Computed values

Pd$_3$BBi (Pm-3m, cubic) was studied in r2SCAN meta-GGA, where its orbital-resolved DOS at E$_F$ for Pd 4d (eV⁻¹ per Pd atom) equals 0.27, its orbital-resolved DOS at E$_F$ for B 2p (eV⁻¹ per B atom) equals 0.66, its orbital-resolved DOS at E$_F$ for Bi 6s (eV⁻¹ per Bi atom) equals 0.11 and its orbital-resolved DOS at E$_F$ for Bi 6p (eV⁻¹ per Bi atom) equals 0.40.
BaSb$_2$ (P2$_1$/m, monoclinic) was studied in r²SCAN+rVV10, where its orbital-resolved DOS at E$_F$ for Ba 5d (eV⁻¹ per Ba atom) equals 0.040, its orbital-resolved DOS at E$_F$ for Sb 5s (eV⁻¹ per Sb atom) equals 0.011 and its orbital-resolved DOS at E$_F$ for Sb 5p (eV⁻¹ per Sb atom) equals 0.082.
Sc6Sb5Te (C2/m) was studied in r²SCAN+rVV10, where its orbital-resolved DOS at E$_F$ for Sc 3d (eV⁻¹ per Sc atom) equals 0.37, its orbital-resolved DOS at E$_F$ for Sb 5s (eV⁻¹ per Sb atom) equals 0.001, its orbital-resolved DOS at E$_F$ for Sb 5p (eV⁻¹ per Sb atom) equals 0.062, its orbital-resolved DOS at E$_F$ for Te 5s (eV⁻¹ per Te atom) equals 0.001 and its orbital-resolved DOS at E$_F$ for Te 5p (eV⁻¹ per Te atom) equals 0.047.
Ti$_6$AuZn$_5$ (Cmmm, orthorhombic) was studied in r2SCAN meta-GGA, where its orbital-resolved DOS at E$_F$ for Ti 3d (eV⁻¹ per Ti atom) equals 0.78, its orbital-resolved DOS at E$_F$ for Au 5d (eV⁻¹ per Au atom) equals 0.11 and its orbital-resolved DOS at E$_F$ for Zn 3d (eV⁻¹ per Zn atom) equals 0.014.
Within r2SCAN meta-GGA, Zr$_7$Ir$_3$ (P6$_3$mc, hexagonal) is found to have an orbital-resolved DOS at E$_F$ for Zr 4d (eV⁻¹ per Zr atom) of 0.89 and an orbital-resolved DOS at E$_F$ for Ir 5d (eV⁻¹ per Ir atom) of 0.24.
Ti3In3Al2 (P-62m) was studied in r2SCAN meta-GGA, where its orbital-resolved DOS at E$_F$ for Ti 3d (eV⁻¹ per Ti atom) equals 1.34, its orbital-resolved DOS at E$_F$ for In 5s (eV⁻¹ per In atom) equals 0.018, its orbital-resolved DOS at E$_F$ for In 5p (eV⁻¹ per In atom) equals 0.12 and its orbital-resolved DOS at E$_F$ for Al 3p (eV⁻¹ per Al atom) equals 0.14.
Sr$_4$Pt$_9$Al$_{24}$ (P-1, triclinic) was studied in r2SCAN meta-GGA, where its orbital-resolved DOS at E$_F$ for Sr 4d (eV⁻¹ per Sr atom) equals 0.53, its orbital-resolved DOS at E$_F$ for Pt 5d (eV⁻¹ per Pt atom) equals 0.13 and its orbital-resolved DOS at E$_F$ for Al 3p (eV⁻¹ per Al atom) equals 0.26.
ScNb$_2$Si$_2$ (P4/mbm, tetragonal) was studied in r2SCAN meta-GGA, where its orbital-resolved DOS at E$_F$ for Sc 3d (eV⁻¹ per Sc atom) equals 0.35, its orbital-resolved DOS at E$_F$ for Nb 4d (eV⁻¹ per Nb atom) equals 0.69 and its orbital-resolved DOS at E$_F$ for Si 3p (eV⁻¹ per Si atom) equals 0.060.
La4BiSbS2 (P2/m) was studied in r²SCAN+rVV10, where its orbital-resolved DOS at E$_F$ for S 3p (eV⁻¹ per S atom) equals 0.051.
Mo$_3$Ru (Pm-3n, cubic) was studied in r2SCAN meta-GGA, where its orbital-resolved DOS at E$_F$ for Mo 4d (eV⁻¹ per Mo atom) equals 0.88 and its orbital-resolved DOS at E$_F$ for Ru 4d (eV⁻¹ per Ru atom) equals 1.10.
Within r2SCAN meta-GGA, WMnFe (Imma, orthorhombic) is found to have an orbital-resolved DOS at E$_F$ for W 5d (eV⁻¹ per W atom) of 0.84, an orbital-resolved DOS at E$_F$ for Mn 3d (eV⁻¹ per Mn atom) of 0.78 and an orbital-resolved DOS at E$_F$ for Fe 3d (eV⁻¹ per Fe atom) of 0.75.
Within r²SCAN+rVV10, Ba$_2$PdSb$_2$ (C2/m, monoclinic) is found to have an orbital-resolved DOS at E$_F$ for Ba 5d (eV⁻¹ per Ba atom) of 0.27, an orbital-resolved DOS at E$_F$ for Pd 4d (eV⁻¹ per Pd atom) of 0.45, an orbital-resolved DOS at E$_F$ for Sb 5s (eV⁻¹ per Sb atom) of 0.013 and an orbital-resolved DOS at E$_F$ for Sb 5p (eV⁻¹ per Sb atom) of 0.67.
Au$_4$InSn$_{12}$ (Im-3, cubic) was studied in r2SCAN meta-GGA, where its orbital-resolved DOS at E$_F$ for Au 5d (eV⁻¹ per Au atom) equals 0.037, its orbital-resolved DOS at E$_F$ for In 5s (eV⁻¹ per In atom) equals 0.064, its orbital-resolved DOS at E$_F$ for In 5p (eV⁻¹ per In atom) equals 0.14, its orbital-resolved DOS at E$_F$ for Sn 5s (eV⁻¹ per Sn atom) equals 0.040 and its orbital-resolved DOS at E$_F$ for Sn 5p (eV⁻¹ per Sn atom) equals 0.51.
LaAu$_4$In$_3$ (R-3m, rhombohedral) was studied in r2SCAN meta-GGA, where its orbital-resolved DOS at E$_F$ for La 5d (eV⁻¹ per La atom) equals 0.75, its orbital-resolved DOS at E$_F$ for La 4f (eV⁻¹ per La atom) equals 0.10, its orbital-resolved DOS at E$_F$ for Au 5d (eV⁻¹ per Au atom) equals 0.077, its orbital-resolved DOS at E$_F$ for In 5s (eV⁻¹ per In atom) equals 0.064 and its orbital-resolved DOS at E$_F$ for In 5p (eV⁻¹ per In atom) equals 0.48.
Within r2SCAN meta-GGA, Zr$_4$SiC$_2$P (P-6m2, hexagonal) is found to have an orbital-resolved DOS at E$_F$ for Zr 4d (eV⁻¹ per Zr atom) of 0.58, an orbital-resolved DOS at E$_F$ for Si 3p (eV⁻¹ per Si atom) of 0.11, an orbital-resolved DOS at E$_F$ for C 2p (eV⁻¹ per C atom) of 0.042 and an orbital-resolved DOS at E$_F$ for P 3p (eV⁻¹ per P atom) of 0.077.
NbMnGa (Imma, orthorhombic) was studied in r2SCAN meta-GGA, where its orbital-resolved DOS at E$_F$ for Nb 4d (eV⁻¹ per Nb atom) equals 0.45, its orbital-resolved DOS at E$_F$ for Mn 3d (eV⁻¹ per Mn atom) equals 0.37, its orbital-resolved DOS at E$_F$ for Ga 4s (eV⁻¹ per Ga atom) equals 0.012 and its orbital-resolved DOS at E$_F$ for Ga 4p (eV⁻¹ per Ga atom) equals 0.11.
LaRhCuGa$_2$ (I-4m2, tetragonal) was studied in r2SCAN meta-GGA, where its orbital-resolved DOS at E$_F$ for La 5d (eV⁻¹ per La atom) equals 1.26, its orbital-resolved DOS at E$_F$ for La 4f (eV⁻¹ per La atom) equals 0.11, its orbital-resolved DOS at E$_F$ for Rh 4d (eV⁻¹ per Rh atom) equals 1.03, its orbital-resolved DOS at E$_F$ for Cu 3d (eV⁻¹ per Cu atom) equals 0.18, its orbital-resolved DOS at E$_F$ for Ga 4s (eV⁻¹ per Ga atom) equals 0.065 and its orbital-resolved DOS at E$_F$ for Ga 4p (eV⁻¹ per Ga atom) equals 0.83.
La$_{11}$Cu$_4$Zn$_9$ (Cmmm, orthorhombic) was studied in r2SCAN meta-GGA, where its orbital-resolved DOS at E$_F$ for La 5d (eV⁻¹ per La atom) equals 1.19, its orbital-resolved DOS at E$_F$ for La 4f (eV⁻¹ per La atom) equals 0.14, its orbital-resolved DOS at E$_F$ for Cu 3d (eV⁻¹ per Cu atom) equals 0.080 and its orbital-resolved DOS at E$_F$ for Zn 3d (eV⁻¹ per Zn atom) equals 0.014.
Within r2SCAN meta-GGA, ScCu$_2$Ge$_2$ (I4/mmm, tetragonal) is found to have an orbital-resolved DOS at E$_F$ for Sc 3d (eV⁻¹ per Sc atom) of 0.48, an orbital-resolved DOS at E$_F$ for Cu 3d (eV⁻¹ per Cu atom) of 0.063, an orbital-resolved DOS at E$_F$ for Ge 4s (eV⁻¹ per Ge atom) of 0.012 and an orbital-resolved DOS at E$_F$ for Ge 4p (eV⁻¹ per Ge atom) of 0.16.
Within r²SCAN+rVV10, La4GeSb2Te (P2/m) is found to have an orbital-resolved DOS at E$_F$ for Te 5s (eV⁻¹ per Te atom) of 0.00 and an orbital-resolved DOS at E$_F$ for Te 5p (eV⁻¹ per Te atom) of 0.013.
Ir$_2$ZnGe (P4/mmm, tetragonal) was studied in r2SCAN meta-GGA, where its orbital-resolved DOS at E$_F$ for Ir 5d (eV⁻¹ per Ir atom) equals 0.48, its orbital-resolved DOS at E$_F$ for Zn 3d (eV⁻¹ per Zn atom) equals 0.005, its orbital-resolved DOS at E$_F$ for Ge 4s (eV⁻¹ per Ge atom) equals 0.099 and its orbital-resolved DOS at E$_F$ for Ge 4p (eV⁻¹ per Ge atom) equals 0.12.
Within r2SCAN meta-GGA, BaPt2InSn (P4/nmm) is found to have an orbital-resolved DOS at E$_F$ for Ba 5d (eV⁻¹ per Ba atom) of 0.41, an orbital-resolved DOS at E$_F$ for Pt 5d (eV⁻¹ per Pt atom) of 0.23, an orbital-resolved DOS at E$_F$ for In 5s (eV⁻¹ per In atom) of 0.097, an orbital-resolved DOS at E$_F$ for In 5p (eV⁻¹ per In atom) of 0.38, an orbital-resolved DOS at E$_F$ for Sn 5s (eV⁻¹ per Sn atom) of 0.037 and an orbital-resolved DOS at E$_F$ for Sn 5p (eV⁻¹ per Sn atom) of 0.49.
Within r2SCAN meta-GGA, CaMg$_2$Ag$_2$Sn$_2$ (R-3m, rhombohedral) is found to have an orbital-resolved DOS at E$_F$ for Ca 3d (eV⁻¹ per Ca atom) of 0.29, an orbital-resolved DOS at E$_F$ for Ag 4d (eV⁻¹ per Ag atom) of 0.032, an orbital-resolved DOS at E$_F$ for Sn 5s (eV⁻¹ per Sn atom) of 0.009 and an orbital-resolved DOS at E$_F$ for Sn 5p (eV⁻¹ per Sn atom) of 0.36.
Fe$_2$Co$_5$ (C2/m, monoclinic) was studied in r2SCAN meta-GGA, where its orbital-resolved DOS at E$_F$ for Fe 3d (eV⁻¹ per Fe atom) equals 0.36 and its orbital-resolved DOS at E$_F$ for Co 3d (eV⁻¹ per Co atom) equals 0.70.
Within r2SCAN meta-GGA, Sc3Hf2In3 (Immm) is found to have an orbital-resolved DOS at E$_F$ for Sc 3d (eV⁻¹ per Sc atom) of 0.84, an orbital-resolved DOS at E$_F$ for Hf 5d (eV⁻¹ per Hf atom) of 0.72, an orbital-resolved DOS at E$_F$ for In 5s (eV⁻¹ per In atom) of 0.018 and an orbital-resolved DOS at E$_F$ for In 5p (eV⁻¹ per In atom) of 0.20.
Within r2SCAN meta-GGA, La$_5$Mg$_3$ (P4/mmm, tetragonal) is found to have an orbital-resolved DOS at E$_F$ for La 5d (eV⁻¹ per La atom) of 1.06 and an orbital-resolved DOS at E$_F$ for La 4f (eV⁻¹ per La atom) of 0.10.
Pd$_5$Au$_2$Te (I4/mmm, tetragonal) was studied in r2SCAN meta-GGA, where its orbital-resolved DOS at E$_F$ for Pd 4d (eV⁻¹ per Pd atom) equals 0.57, its orbital-resolved DOS at E$_F$ for Au 5d (eV⁻¹ per Au atom) equals 0.15, its orbital-resolved DOS at E$_F$ for Te 5s (eV⁻¹ per Te atom) equals 0.099 and its orbital-resolved DOS at E$_F$ for Te 5p (eV⁻¹ per Te atom) equals 0.82.
RhPdAl (I4mm, tetragonal) was studied in r2SCAN meta-GGA, where its orbital-resolved DOS at E$_F$ for Rh 4d (eV⁻¹ per Rh atom) equals 0.69, its orbital-resolved DOS at E$_F$ for Pd 4d (eV⁻¹ per Pd atom) equals 0.31 and its orbital-resolved DOS at E$_F$ for Al 3p (eV⁻¹ per Al atom) equals 0.21.
Within r2SCAN meta-GGA, Hf4RhAu (P4/mmm) is found to have an orbital-resolved DOS at E$_F$ for Hf 5d (eV⁻¹ per Hf atom) of 0.43, an orbital-resolved DOS at E$_F$ for Rh 4d (eV⁻¹ per Rh atom) of 0.61 and an orbital-resolved DOS at E$_F$ for Au 5d (eV⁻¹ per Au atom) of 0.072.
Co$_7$Pd (Fm-3m, cubic) was studied in r2SCAN meta-GGA, where its orbital-resolved DOS at E$_F$ for Pd 4d (eV⁻¹ per Pd atom) equals 0.24 and its orbital-resolved DOS at E$_F$ for Co 3d (eV⁻¹ per Co atom) equals 0.74.
Within r2SCAN meta-GGA, La5Pd2Sn (I4/mcm) is found to have an orbital-resolved DOS at E$_F$ for La 5d (eV⁻¹ per La atom) of 1.02, an orbital-resolved DOS at E$_F$ for La 4f (eV⁻¹ per La atom) of 0.11, an orbital-resolved DOS at E$_F$ for Pd 4d (eV⁻¹ per Pd atom) of 0.17, an orbital-resolved DOS at E$_F$ for Sn 5s (eV⁻¹ per Sn atom) of 0.030 and an orbital-resolved DOS at E$_F$ for Sn 5p (eV⁻¹ per Sn atom) of 0.26.
Ba2Ag5Al3 (Ibam) was studied in r2SCAN meta-GGA, where its orbital-resolved DOS at E$_F$ for Ba 5d (eV⁻¹ per Ba atom) equals 0.62, its orbital-resolved DOS at E$_F$ for Ag 4d (eV⁻¹ per Ag atom) equals 0.057 and its orbital-resolved DOS at E$_F$ for Al 3p (eV⁻¹ per Al atom) equals 0.82.